{"compound": "K5BaH2", "space_group": "P-3m1", "method": "r2SCAN+rVV10", "largest atomic moment [μB]": 0.02, "magnetisation [T]": 0.01, "size of the spin polarisation at Fermi level [%]": 3}
{"compound": "tetragonal AcLuO3", "space_group": "I4/mcm, No. 140", "method": "HSE06", "volume [Å³/atom]": 15.2}
{"compound": "C14 Laves phase Cu3Mg2Si", "method": "r2SCAN", "shear modulus [GPa]": 73, "Young's modulus [GPa]": 178}
{"compound": "tetragonal Pd2BaP2", "space_group": "P4/mmm, No. 123", "method": "r2SCAN+rVV10", "magnetic moment [μB/atom]": 0.00}
{"compound": "hexagonal Ir5Th", "space_group": "P6/mmm, No. 191", "method": "r2SCAN+rVV10", "density [g/cm³]": 18.92, "energy above competing phases [meV/atom]": 40, "cohesive energy [eV/atom]": 7.82, "states at Fermi level [per eV per atom]": 0.99}
{"compound": "PbPtO3", "space_group": "P63", "method": "HSE06", "calculated least direct gap [eV]": 3.27, "density [g/cm³]": 9.22}
{"compound": "Cr3GeC", "space_group": "Cmcm", "system": "no spin", "method": "r2SCAN", "density [g/cm³]": 7.26, "cohesive energy [eV/atom]": 4.28, "states at Fermi level [per eV per atom]": 1.21}
{"compound": "rhombohedral CoFe2", "space_group": "R32, No. 155", "system": "neutral iron antisite on the cobalt site, 24-atom cell", "method": "RPBE", "density of states within about 0.4 eV of the Fermi level [states/eV per atom]": 1.493}
{"compound": "K2Cu9S6", "space_group": "P422", "method": "the learned potential PET-MAD, at its own relaxed structure and not DFT's", "volume, as a learned potential alone relaxes it [Å³ per atom]": 16.83, "formation energy, as a learned potential alone relaxes it [eV per atom]": -0.477, "energy above rivals, as a learned potential alone relaxes it [meV per atom]": 21}
{"compound": "orthorhombic K2S", "space_group": "Pnma, No. 62", "method": "HSE06", "calculated band gap [eV]": 3.44}
{"compound": "La2AsP", "space_group": "P4/mmm", "method": "PBEsol", "bulk modulus [GPa]": 74}
{"compound": "orthorhombic AgNO2", "space_group": "Imm2, No. 44", "system": "ultrathin sheet, 5 layers", "method": "LDA", "cleavage energy [J/m2]": 0.75}